{"compound": "Sb2Te3", "space_group": "P21/m", "method": "r²SCAN+D4", "unit cell volume (Z = 2) [Å³]": 342.2, "volume per atom [Å³]": 34.22}
{"compound": "CdZnSeTe", "space_group": "R3m", "method": "SevenNet-l3i5 (machine-learned potential)", "volume of the unit cell (hexagonal axes) [Å³]": 356.3, "number of atoms in the cell": 12}
{"compound": "fcc palladium", "method": "r²SCAN", "cell volume (4 atoms) [Å³]": 59.94}
{"compound": "Nb1 Pd3 Zn2", "space_group": "P4/mmm", "method": "r²SCAN+rVV10", "cell volume V (Z = 1) [Å³]": 86.73}